Simulation summary

Task: estimate the PBEsol result for AlBN2 (space group P-4m2) (P = 2.5 GPa).
Answer: lowest Γ-point phonon frequency excluding acoustic modes (imaginary reported as negative) 423.9 cm^-1, directionally averaged lattice thermal conductivity κ_L at room temperature 128.7 W m⁻¹ K⁻¹, κ_lat ⊥ c at room temperature 137.0 W m⁻¹ K⁻¹, c-axis lattice thermal conductivity at room temperature 112.0 W m⁻¹ K⁻¹ and direction-averaged lattice contribution to the thermal conductivity at room temperature with every element isotopically pure 131.8 W m⁻¹ K⁻¹